Simulation summary

Task: estimate the GGA-PBEsol result for HfO₈V₂Zr (C222).
Answer: conventional cell volume 295.0 Å³ and number of formula units Z 2

Q: What does PBE+D3(BJ) give for CdI2-type magnesium iodide?
A: The volume of the conventional unit cell is 100.4 Å³ and the number of atoms in the cell is 3.

Q: What does r2SCAN meta-GGA give for GaHfPdRh (F-43m)?
A: The unit cell volume is 252.6 Å³, the number of formula units Z is 4 and the volume per atom is 15.79 Å³.

Task: estimate the PBE+D3(BJ) result for ordered MoS₀.₅Se₁.₅ (P3m1).
Answer: volume of the conventional unit cell 114.5 Å³ and number of atoms in the cell 6

Task: estimate the r2SCAN meta-GGA result for CsNaSe (P4/nmm).
Answer: unit cell volume 202.8 Å³ and number of formula units Z 2

Task: estimate the r2SCAN meta-GGA result for AlClH (I4/mmm).
Answer: volume of the conventional unit cell 321.6 Å³ and number of formula units Z 4

Q: What does GGA-PBEsol give for GeSiZr (Pm)?
A: The unit cell volume (6 atoms) is 102.1 Å³.

Q: What does optB88-vdW give for SW₂ (P4/nmm)?
A: The unit cell volume (6 atoms) is 100.3 Å³.